First-principles data

Within DFT (r2SCAN), Ce3B2N4 (Immm) is found to have an energy above the ground-state hull of 0.0 meV/atom, a density of states at the Fermi level of 0.63 per eV per atom, a bare linear specific-heat coefficient γ_b of 13.41 mJ/(mol K²) and a density of 7.10 g cm⁻³. As measured, it has a density of 6.86 g/cm³ (orthorhombic, single crystal, calculated from X-ray cell).

Ca3Ir8B6 (Fmmm) was studied in DFT (r2SCAN), where its energy above the ground-state hull equals 0.0 meV/atom, its atomization energy per atom equals 6.61 eV/atom, its density of states at the Fermi level equals 0.19 per eV per atom, its bare linear specific-heat coefficient γ_b equals 7.5 mJ/(mol K²), its density equals 12.37 g cm⁻³ and its formation energy with SOC equals -0.683 eV/atom.

Within DFT (r2SCAN), Y2MgNi4Sn3 (P-4m2) is found to have an energy above the ground-state hull of 65 meV/atom, an atomization energy per atom of 4.29 eV/atom, a density of states at the Fermi level of 0.63 per eV per atom, a bare linear specific-heat coefficient γ_b of 14.9 mJ/(mol K²), a density of 6.99 g cm⁻³ and a formation energy with SOC of -0.459 eV/atom.

Within DFT (r2SCAN), Nb3V2Ge3 (P6_3/mcm) is found to have an energy above the ground-state hull of 25 meV/atom, an atomization energy per atom of 5.53 eV/atom, a density of states at the Fermi level of 0.59 per eV per atom, a bare linear specific-heat coefficient γ_b of 11.12 mJ/(mol K²) and a density of 8.05 g cm⁻³.